1. orthorhombic AgCu (Pmmn): r2SCAN-L unit cell volume (4 atoms) 59.72 Å³
2. tetragonal AgAlTe<sub>4</sub>Zn<sub>2</sub> (I-42m): r²SCAN unit cell volume (Z = 2) 474.1 Å³
3. monoclinic Cu<sub>2</sub>LiS<sub>2</sub>Se<sub>2</sub>Ta (P2): SevenNet-0 (machine-learned potential) unit cell volume 196.2 Å³, number of formula units Z 1
4. In3AlN2As2 (R3m): GGA-PBE conventional cell volume (hexagonal axes) 501.3 Å³, number of formula units Z 3
5. Ca2FeTaO6 (P4/mmm): r²SCAN volume of the unit cell 122.3 Å³, number of atoms in the cell 10, volume per atom 12.23 Å³
6. trigonal B<sub>12</sub>FHfN<sub>2</sub>Sc<sub>8</sub> (P-3m1): GGA-PBEsol cell volume (24 atoms) 246.5 Å³
7. trigonal SnTe<sub>4</sub>Ti (P-3m1): rev-vdW-DF2 unit cell volume (Z = 1) 176.9 Å³
8. orthorhombic Al<sub>3</sub>PtY<sub>4</sub> (Pmm2): r²SCAN volume of the conventional unit cell (Z = 1) 193.0 Å³
9. Mo3In (Cmmm): r²SCAN unit cell volume (Z = 2) 135.1 Å³
10. triclinic IrSbTe<sub>4</sub> (P1): r2SCAN+rVV10 unit cell volume 2034 Å³, number of formula units Z 12, volume per atom 28.25 Å³
11. BaAgPO4 (P-421m): r²SCAN unit cell volume (14 atoms) 256.7 Å³
12. WMoSe6 (Pmma): MACE-MPA-0+D3(BJ) (machine-learned potential) unit cell volume 521.1 Å³, number of atoms in the cell 16
13. monoclinic AlLa<sub>2</sub>LuO<sub>6</sub> (C2/m): GGA-PBEsol cell volume V (20 atoms) 251.8 Å³
14. monoclinic Te<sub>4</sub>V<sub>3</sub> (C2/m): r²SCAN unit-cell volume (14 atoms) 343.3 Å³
15. MnFe6Ge6 (P6/mmm): GGA-PBEsol cell volume (13 atoms) 166.2 Å³, volume per atom 12.78 Å³
16. orthorhombic AuPdZr (Pnma): r²SCAN volume of the conventional unit cell 215.3 Å³, number of formula units Z 4